Q: What does HSE06 give for Au on Si's site next to interstitial Fe in diamond cubic Si (space group Fd-3m) (remark: shallow levels aren't counted)?
A: The highest thermodynamically stable charge state is 1 e and the lowest stable q is -1 e.